DFT results

Formula	Symmetry	Theory	Result
PuNaCl<sub>4</sub>	P4/mmm, #123	r2SCAN+U	volume of the conventional unit cell (Z = 1) 153.1 Å³; volume per atom 25.52 Å³
Al<sub>3</sub>InSb<sub>4</sub>	P1, #1	r2SCAN meta-GGA	volume of the conventional unit cell 246.2 Å³; number of formula units Z 1; volume per atom 30.77 Å³
RuLaGeN	P4/nmm, #129	r2SCAN meta-GGA	volume of the conventional unit cell 139.4 Å³; number of atoms in the cell 8
ZnHgCdTe<sub>3</sub>	P3m1, #156	Stillinger-Weber (force field)	volume of the conventional unit cell (6 atoms) 191.2 Å³